Q: What does r2SCAN+rVV10 give for NdPdBr (space group P-3m1)?
A: The cell volume is 168.4 Å³ and the number of atoms in the cell is 6.

Q: What does r²SCAN give for Nb3Ga2 (space group P4/mbm)?
A: The volume of the conventional unit cell (Z = 2) is 167.4 Å³ and the volume per atom is 16.74 Å³.

Task: estimate the PET-OMat-S (machine-learned potential) result for D022 niobium trialuminide.
Answer: volume of the conventional unit cell (Z = 2) 128.2 Å³

Q: What does r²SCAN give for BeMg3S4 (space group I-42m)?
A: The cell volume (16 atoms) is 324.8 Å³.

Task: estimate the vdW-DF-cx result for HSbTe3 (space group R-3).
Answer: volume of the conventional unit cell (hexagonal axes) 783.5 Å³, number of atoms in the cell 30 and volume per atom 26.12 Å³

Q: What does MACE-MPA-0 (machine-learned potential) give for Al4NAs3 (space group R3m)?
A: The unit cell volume (hexagonal axes, Z = 3) is 479.5 Å³ and the volume per atom is 19.98 Å³.

Task: estimate the r²SCAN result for Ta6V3Ni3C2 (space group Imm2).
Answer: unit cell volume (Z = 4) 755.4 Å³ and volume per atom 13.49 Å³

Q: What does GGA-PBEsol give for SnPbAuI7 (space group P1)?
A: The cell volume is 373.1 Å³, the number of formula units Z is 1 and the volume per atom is 37.31 Å³.

Task: estimate the GGA-PBEsol result for cesium hexaiodostannate double perovskite.
Answer: conventional cell volume 1543 Å³ and number of atoms in the cell 36

Q: What does rev-vdW-DF2 give for 1T-chromium disulfide?
A: The unit cell volume (3 atoms) is 50.26 Å³.

Q: What does GGA-PBEsol give for Hf2Si5C7 (space group R3m)?
A: The volume of the conventional unit cell (hexagonal axes, 42 atoms) is 495.8 Å³ and the volume per atom is 11.80 Å³.

Q: What does r2SCAN+rVV10 give for ZnTaNi2 (space group P4/mmm)?
A: The cell volume V (Z = 1) is 50.69 Å³ and the volume per atom is 12.67 Å³.

Task: estimate the GGA-PBE result for La2Sb (space group Pnnm).
Answer: conventional cell volume (Z = 2) 236.3 Å³

Q: What does GGA-PBEsol give for Ti3AuN2 (space group P63/mmc)?
A: The cell volume V (12 atoms) is 142.0 Å³ and the volume per atom is 11.83 Å³.

Task: estimate the r²SCAN result for TaTiPt2 (space group P4/mmm).
Answer: conventional cell volume 65.15 Å³ and number of formula units Z 1

Q: What does HSE12 give for Rh5Al3 (space group Cmmm)?
A: The cell volume V is 212.7 Å³ and the number of formula units Z is 2.

Q: What does r2SCAN+rVV10 give for Ag3TeS (space group P21/c)?
A: The unit-cell volume is 424.2 Å³ and the number of atoms in the cell is 20.

Q: What does PET-OMat-S (machine-learned potential) give for Pt3Ge (space group I4/mcm)?
A: The volume of the unit cell (Z = 4) is 250.0 Å³.

Q: What does r²SCAN give for Na2MnZrSe4 (space group I-4)?
A: The volume of the unit cell (Z = 2) is 479.5 Å³ and the volume per atom is 29.97 Å³.

Q: What does r²SCAN give for Fe5Pd (space group P4/mmm)?
A: The volume of the unit cell (12 atoms) is 149.4 Å³.

Q: What does r²SCAN give for Sc5Rh4Pd (space group P4/mmm)?
A: The volume of the conventional unit cell (Z = 1) is 169.0 Å³.

Task: estimate the r²SCAN result for YWN2 (space group P-1).
Answer: cell volume V 189.0 Å³ and number of atoms in the cell 16

Q: What does PET-OMat-S (machine-learned potential) give for W2Pd (space group P4/nmm)?
A: The conventional cell volume is 94.74 Å³ and the number of formula units Z is 2.

Q: What does r2SCAN+rVV10 give for LaBiTe3 (space group C2/m)?
A: The unit cell volume (Z = 4) is 699.0 Å³.